V6RhCu (space group Pm-3) / a learned potential, harmonic, on a structure that the potential relaxed and DFT didn't / upper edge divided by lower edge of the lowest-frequency gap in the phonon spectrum computed with a machine-learning force field (1 without a gap): 1 / MLIP zero-point energy E$_{ZPE}$: 38.4 meV/atom / S$_{vib}$ (298 K, MLIP): 217.6 J/(mol K)
monoclinic NiAu$_2$As$_2$ (space group #10) / PET-MAD, harmonic, on a structure that the potential relaxed and DFT didn't / upper edge divided by lower edge of the lowest-frequency gap in the phonon spectrum computed with a machine-learning force field (1 without a gap): 1 / MLIP zero-point energy E$_{ZPE}$: 28.1 meV/atom / S$_{vib}$ (298 K, MLIP): 190.0 J/(mol K)